{"compound": "ThAsH", "space_group": "P4/nmm", "method": "r2SCAN with spin-orbit coupling", "E_inv (r2SCAN, negative for inverted bands) [eV]": -1.30}
{"compound": "ZnBaPo2", "space_group": "I4/mcm", "method": "r2SCAN with spin-orbit coupling", "E_inv (r2SCAN, negative for inverted bands) [eV]": 0.31}